With PBE+D3(BJ), we obtain for PtTiS4 (#156) (remark: doubtful) an isotropic shear modulus μ (Hill approximation) of 26.85 GPa, a Hill-averaged Young's modulus of 66.89 GPa, an elastic modulus C11 of 152.9 GPa, an elastic modulus C12 of 44.25 GPa, an elastic modulus C13 of 16.67 GPa and an elastic modulus C33 of 36.12 GPa.